Meep, on r²SCAN run on Ir3Mg in Imm2 finished: dense-line contrast of the mask = 95.4 %, mask's best-focus shift between two pitches = 9.2 nm